formula; symmetry; system; functional; result
orthorhombic MgIrO4; No. 30; -; r²SCAN; spin-orbit-corrected cohesive energy E_coh 4.72 eV/atom
V2O3(OH)2; C2/m; (20-1) surface, ending in half a plane of O over H, from the bulk band edges; r2SCAN+U+rVV10; surface electron affinity 5.88 eV
triclinic C2H18N8O8P2; No. 2; -; r2SCAN+rVV10; "modulus of rigidity (G) 10.8 GPa; Young's modulus E 27.2 GPa; ν 0.26; volumetric mass density 1.78 g/cc; bulk modulus 13.6 GPa; elastic anisotropy index Aᵁ 4.5"
a-As0.47Se0.117S0.413; -; -; a learned potential; "specific mass 3.410 g/cc; atomic number density 35.610 atoms/nm³; mean coordination number (MCN) 2.475"
monoclinic SnNb(PO4)2; No. 12; -; r²SCAN; "average Sn Bader charge 1.61 e; average Nb Bader charge 2.62 e; average P Bader charge 3.88 e; average O Bader charge -1.50 e"
2D heterostructure ZrSSe/WSSe; -; -; r2SCAN+rVV10 with HSE06 band edges; conduction band offset (ZrSSe relative to WSSe) -1.57 eV
tetragonal CaTiPt2Sn; No. 119; -; HISS; softest optical mode frequency at q = 0 (negative if unstable) 75.54 1/cm
Sr4ZnCdSi4O2S12; P-4; -; GGA-PBEsol; effective mass of electrons 0.35 m_0
monoclinic LaBr2Cl; No. 11; -; r2SCAN+rVV10; occupied Cl 3p band center relative to the valence band maximum -2.22 eV
Na2Pb3ZrTe6; C2/m; -; r2SCAN+rVV10; "sodium electric field gradient (V_zz) -0.116 ×10²¹ V/m²; EFG asymmetry parameter η at the Na site 0.30; absolute value of the nuclear quadrupole coupling constant of sodium 0.291 MHz; highest Na NQR frequency 0.147 MHz; zirconium electric field gradient (V_zz) 3.19 ×10²¹ V/m²; EFG asymmetry parameter η at the Zr site 0.06"
Sr2Mg3O5; Immm; -; rigid-ion Morse (force field); V/N 13.1 Å3/atom
MgGaOSCl; P-3m1; -; HSE; calculated direct band gap 4.08 eV